CuCdGaS3 [Cm, monoclinic], Si on the Ga site (SiGa) by r²SCAN with HSE06 band edges → (0/+) defect level above the top of the valence band 1.39 eV, donor ionization energy (0/+) 0.02 eV
ScRh3C [Pm-3m], holes by r²SCAN+SOC (remark: The undoped crystal's own electrons and holes change the coefficient by 10 μV/K or more up to 10²⁰ per cm³ at 300 K, up to 10²¹ at 600 K and up to 10²¹ at 900 K, and the second set's often at heavier doping and lower temperature too. Those values hang on the overlap, and on giving electrons and holes the same relaxation time. r2SCAN can close a real gap. HSE06 gives these bands no gap) → maximum PF/τ at 300 K 36 ×10¹⁰ W/(m K² s), maximum PF/τ at 600 K 65 ×10¹⁰ W/(m K² s), maximum PF/τ at 900 K 65 ×10¹⁰ W/(m K² s)
W6RuCo [Pm-3, cubic] by HSE06 hybrid DFT → density of states within about 0.2 eV of the Fermi energy 0.714 states/eV per atom
Li2CaSiS4 [I-42m, tetragonal] by r2SCAN meta-GGA → formation energy -1.52 eV atom⁻¹
FeSb2F12 [P-1, triclinic] by r²SCAN+U+rVV10 → ratio of bulk modulus to shear modulus 1.80, longitudinal wave speed c_L 3.23 km/s, transverse acoustic velocity 1.83 km/s, mean sound speed 2.03 km/s, θ_D 257 K, glass limit of κ_lat 0.69 W/mK
MgCu8In3 [R3m, rhombohedral] by r2SCAN meta-GGA → Cu-3d N(E_F) per eV per Cu atom 0.11, In-5s N(E_F) per eV per In atom 0.069, In-5p N(E_F) per eV per In atom 0.57
Sc3Rh4Bi [R-3m, rhombohedral] by r2SCAN meta-GGA → C11 220 GPa, C12 120 GPa, C13 105 GPa, C33 175 GPa, C44 13.7 GPa, C14 -24.0 GPa
Pt3Ga4 [C2/m] by r2SCAN meta-GGA → spectral reflectance R(λ) at 450 nm 56 %, spectral reflectance R(λ) at 550 nm 52 %, spectral reflectance R(λ) at 633 nm 52 %, spectral reflectance R(λ) at 650 nm 51 %
VMo2 [Cmcm, orthorhombic] by r2SCAN meta-GGA → plasma frequency ω_p 6.27 eV, root mean square (RMS) electron velocity on the Fermi surface 6.77 ×10⁵ m/s, product of electrical resistivity ρ and carrier mean free path λ 9.23 ×10⁻¹⁶ Ω m², lowest free-carrier plasma energy 5.71 eV, largest intraband plasma frequency 6.58 eV, product of resistivity and electron mean free path along the most favourable axis 8.40 ×10⁻¹⁶ Ω m²
HfRh2Au [P4/mmm, tetragonal] by r2SCAN meta-GGA → L* (CIELAB colour) 79, CIE 1976 a* coordinate -2, b* value -4, colour coordinate C* (CIELAB) 4
Mg8Ir2Pt [Immm, orthorhombic] by r2SCAN meta-GGA → volume-normalised absorption cross-section of a small spherical particle in water over 400–700 nm 21 μm²/μm³, volume-normalised absorption cross-section of a small spherical particle in water over 700–1350 nm 4.3 μm²/μm³
RbSnPSe4 [P2_1/m, monoclinic] by r²SCAN+rVV10 → nearest-neighbour bond length d(P–Se) 2.20 Å, nearest-neighbour bond length d(Sn–Se) 2.89 Å, nearest-neighbour bond length d(Rb–Se) 3.43 Å
HfZr3C [Pm-3m, cubic] by MACE-MPA-0 (machine-learned potential) → lowest zone-center optical phonon frequency (negative if imaginary) 72.98 cm-1
Ni3(PO4)2 [P2_1/c, monoclinic] by r²SCAN+U → nearest-neighbour bond length d(P–O) 1.51 Å, nearest-neighbour bond length d(Ni–O) 1.93 Å
Mg13Ti5O12N6 [C2/m, monoclinic] by r2SCAN meta-GGA → lowest plasma energy ħω_p over all polarisations 0.00 eV, principal plasma energy ratio ħω_p,mid/ħω_p,max 0.82, total solar absorptance of a smooth, flat surface 62 %, −Re(ε)/Im(ε) at a wavelength of 555 nm 0.02, spectral reflectance at 555 nm 22 %
RaSr2Y6O12 [P-6, hexagonal] by r2SCAN meta-GGA → nearest-neighbour bond length d(Y–O) 2.22 Å, nearest-neighbour bond length d(Sr–O) 2.55 Å, nearest-neighbour bond length d(Ra–O) 2.84 Å